1. monoclinic Sn2Ni3CoY4 [Cm, No. 8], (010) plane strained biaxially by -1%: r²SCAN distance from Sn to its farthest first-shell neighbor 2.744 Å, εzz (z normal to the (010) plane) 1.151 %
2. monoclinic Sn3HgPb2Se6 [C2/m, No. 12], uniaxial [010] strain of -1%: r²SCAN distance from Sn to its farthest first-shell neighbor 3.482 Å, mean transverse normal strain 0.289 %